Simulation summary

crystal & symmetry & system & theory & remark & result \\
\hline
NiZr6N3 & P21/m, #11 & - & r²SCAN & - & calculated band gap 0.0 eV \\
LiRh3 & Imm2, #44 & - & r²SCAN & - & bare Drude plasma energy 6.61 eV; lowest principal unscreened plasma frequency 4.97 eV; lowest plasmon excitation energy 9.24 eV; negative of the ratio of the real to the imaginary part of the permittivity at 633 nm 0.59; opaque-surface solar absorptance α_sol 24 %; daylight transmission at 10 nm thickness 12 % \\
Hf3NiRh2Ga3 & P-62m & - & r²SCAN & - & ρ × λ (worst axis) 68.0 ×10⁻¹⁶ Ω m² \\
CsHg2S2Cl & Pmmn, #59 & - & r²SCAN+rVV10 & - & cell volume per atom 31 Å³ per atom \\
P63/mcm Hf5Al3N(10-10) on Fddd Sc2Te3(001) & - & - & r²SCAN+rVV10 & this method failed a lab check: work of separation & work of separation per unit area 1.13 J/m^2 \\
Tl2Hg4Zn3Sn3O16 & P2, #3 & (001) surface & r²SCAN & may be polar & surface formation energy 1.0 J/m^2 \\
Ag2CdSiTe3S & Cm & - & r²SCAN+rVV10 & - & band gap pressure coefficient 78.0 meV/GPa; calculated slope of E_g versus the natural logarithm of volume -3.67 eV; B 47.0 GPa \\
Ca3SnBr8 & R-3m, #166 & - & r²SCAN+rVV10 & - & calculated direct gap E_g,dir with spin-orbit coupling included 3.60 eV \\
A15 Ta3Au & Pm-3n & (100) surface, ending in half a plane of Ta over Ta2Au & r²SCAN & - & surface formation energy 2.6 J/m^2 \\
FePt2Ni & P4/mmm, #123 & - & r²SCAN & - & lowest zone-center optical phonon frequency (negative if imaginary) 101.9 1/cm \\
orthorhombic MnNiGe & Pnma & - & r²SCAN & - & bulk modulus 119 GPa \\
SiBr4 & I-43m, #217 & pressure: 1 GPa & r²SCAN & - & harmonic mean of the directional hole effective masses 1.374 m_0 \\
rhombohedral BiI3 & - & Te atom occupying an I lattice site, chemical potentials set by the host's decomposition products & r²SCAN+rVV10 with HSE06 band edges & - & ΔH_f (E_F = E_VBM + E_g/2) 0.77 eV \\
Pb2CuCl6 & P21/c, #14 & - & r²SCAN+U+rVV10 & - & opposite-spin valence band edge below the VBM 0.10 eV; fully spin-polarised energy range at the bottom of the conduction band 2.70 eV \\
beta-BaZn2As2 & - & - & r²SCAN+SOC & The undoped crystal's own electrons and holes change the coefficient by 10 μV/K or more up to 10¹⁹ per cm³ at 300 K, up to 10²⁰ at 600 K and up to 10²⁰ at 900 K, and the second set's often at heavier doping and lower temperature too. Those values, of which some even have their sign reversed, hang on the overlap, and on giving electrons and holes the same relaxation time. r2SCAN can close a real gap. HSE06 gives these bands a gap of 0.27 eV & intrinsic Seebeck coefficient at 300 K with DOS scattering -34 μV K⁻¹; intrinsic Seebeck coefficient at 600 K with DOS scattering -61 μV K⁻¹; intrinsic Seebeck coefficient at 900 K with DOS scattering -75 μV K⁻¹ \\
HfTiSnC & P63mc, #186 & - & r²SCAN & - & shortest Ti–C bond length 2.17 Å; shortest Hf–C bond length 2.25 Å; shortest Ti–Sn bond length 2.95 Å \\